{"formula": "Ga3Sb2As", "sg": "P-1", "xc": "r²SCAN", "unit cell volume [Å³]": 323.5, "number of formula units Z": 2}
{"formula": "YVSeS3", "sg": "P-1", "xc": "r2SCAN+rVV10", "unit-cell volume [Å³]": 302.2, "number of atoms in the cell": 12}
{"formula": "Pd6In3Mg2Ga intermetallic", "sg": "Cmmm", "xc": "SOGGA11", "conventional cell volume [Å³]": 412.9, "number of formula units Z": 2}
{"formula": "Nb3CoMo4 intermetallic", "sg": "P4/mmm", "xc": "r2SCAN+rVV10", "volume of the conventional unit cell (8 atoms) [Å³]": 126.6, "volume per atom [Å³]": 15.83}
{"formula": "sodium copper telluride NaCuTe", "sg": "P4/nmm", "xc": "PET-OMat-S (machine-learned potential)", "unit cell volume (Z = 2) [Å³]": 137.6, "volume per atom [Å³]": 22.93}
{"formula": "CsCl-type FeAl", "xc": "LDA", "cell volume V (Z = 1) [Å³]": 22.32}
{"formula": "L12 ScIr3", "xc": "SevenNet-0 (machine-learned potential)", "cell volume V (4 atoms) [Å³]": 61.65}
{"formula": "Sc6ZnP2Se3", "sg": "C2/m", "xc": "r²SCAN", "cell volume V (24 atoms) [Å³]": 476.6}